Simulation summary

SrV2O5 (Pmmn), temp. 600 K by r2SCAN+U → upper cut-off frequency enclosing 50% of the integrated spectral thermal conductivity κ(ω) 70 cm^-1, upper cut-off frequency enclosing 90% of the integrated spectral thermal conductivity κ(ω) 505 cm^-1
K2CuP (Cmcm) by r2SCAN + spin-orbit coupling (remark: The undoped crystal's own electrons and holes change the coefficient by 10 μV/K or more up to 10¹⁸ per cm³ at 900 K, and the second set's often at heavier doping and lower temperature too. Those values hang on the gap, and on giving electrons and holes the same relaxation time. r2SCAN usually makes a gap too narrow. HSE06 gives these bands a gap of 1.88 eV) → intrinsic Seebeck coefficient at 900 K with DOS scattering -736 uV/K
triclinic Na4P4O12·4H2O by r2SCAN meta-GGA → C11 43.6 GPa, C12 22.6 GPa, C13 18.8 GPa, C22 61.8 GPa, C23 20.5 GPa, C33 51.3 GPa
Ba4IrAuBr2 (P2/m) by r2SCAN+rVV10 → small-sphere absorption in water over the 400–700 nm range 13 μm²/μm³, small-sphere absorption in water over the 700–1350 nm range 12 μm²/μm³
Sc5Pt4Ga (P4/mmm), Al substituting for Ga, 1 in 4 by r2SCAN meta-GGA → substitution energy 0.3 eV
CaAl2S4 (Pnma) by r2SCAN meta-GGA → single-axis rms displacement u_rms (Ca, 298 K) 0.100 Å, single-axis rms displacement u_rms (Al, 298 K) 0.096 Å, single-axis rms displacement u_rms (S, 298 K) 0.093 Å
Ba6Bi2AsP (P21/c) by r2SCAN+rVV10 → E_above_hull 13 meV/atom, atomisation energy per atom 3.74 eV per atom, calculated density 5.10 g/cm^3, formation energy with SOC -1.230 eV per atom
tetragonal CoPt (100) on rhombohedral SbI3 (01-12) by r2SCAN+rVV10 with HSE06 band edges (remark: this method failed a lab check: a barrier's change between two metals on one substrate) → n-SBH 0.777 eV, p-SBH 1.41 eV
K3WN3 (Cmcm) by r2SCAN meta-GGA → Vzz(W) 10.6 ×10²¹ V/m², (Vxx − Vyy)/Vzz at the W site 0.72
Rb4ThMo4O16 (C2/c), Ho atom occupying a Th lattice site, Δμ at the growth limit of lowest defect ΔHf by r2SCAN with HSE06 band edges → formation energy at the VBM for charge state 0 1.80 eV, formation energy at the VBM for charge state -1 3.25 eV
Cr2AmF12 (P-1) by r2SCAN+U+rVV10 → atomic volume 13 Å³/atom
Tl2Cd3F8 (C2/m) by r2SCAN meta-GGA → effective mass of electrons at an angle of 12° to the normal of the (100) plane 0.42 m₀, me* (12° from [001]) 0.67 m₀, electron effective mass along b 0.81 m₀
Ga4BP5 (R3m) by DFT-LDA → electron band mass 0.25 m₀
NbPtPd4 (Cmmm) by HSE06 hybrid DFT → DOS within ~0.4 eV of EF 0.450 states/eV per atom
CuPt-ordered GaAs0.5P0.5 by r2SCAN meta-GGA → αe 0.106, polaronic binding energy of a conduction electron 4.5 meV, electron polaron mass 0.14 m₀, Frohlich coupling strength for holes 0.169, h⁺ polaron binding energy 7.2 meV, polaron-renormalized hole effective mass 0.33 m₀
2H delafossite CuAlO2 by the study of doping limits (r2SCAN, against HSE06's band edges) → n-type Fermi-level pinning position below the conduction band edge 1.28 eV, p-type doping limit relative to the valence band maximum -1.51 eV
AgSbSO2F6 (P2_1/c) by r2SCAN meta-GGA → static dielectric constant ε0 5
V6NiIr (Pm-3) by r2SCAN meta-GGA → lightness (L*) 85, colour parameter a* 1, color parameter b* 4, chroma (C*ab) 4
ordered W0.25Mo0.75S2 (P-6m2) by r2SCAN meta-GGA → (∂Eg/∂T)_V at 300 K -0.19 meV/K, electron-phonon zero-point renormalization of the band gap (fixed lattice) -44 meV, explicit electron-phonon contribution to the Eg shift at 300 K (zero-point plus thermal) -76 meV
Cr2P3 (C2/m) by r2SCAN meta-GGA → C11 222 GPa, C12 59.5 GPa, C13 9.5 GPa, C22 163 GPa, C23 50.3 GPa, C33 243 GPa
Ca5Mg2 (R-3m) by r2SCAN meta-GGA → Vzz(Mg) 0.35 ×10²¹ V/m², (Vxx − Vyy)/Vzz at the Mg site 0.00, magnitude of CQ(Mg) 1.66 MHz, highest ν_NQR(Mg) 0.499 MHz
MoPdAu (I4mm) by r2SCAN meta-GGA → bandgap calculated with spin–orbit coupling (SOC) 0.00 eV
Hf2NiRuSb2 (I-42d), temp. 600 K by r2SCAN meta-GGA → κL,a 5.8 W/(m K), κ_lat (b axis) 5.8 W/(m K), lattice thermal conductivity κl in the c direction 5.4 W/(m K)
Pb5ZnSe6 (C2/m), uniaxially strained by +3% along [001] by GGA-PBEsol → atomic volume 27 Å³/atom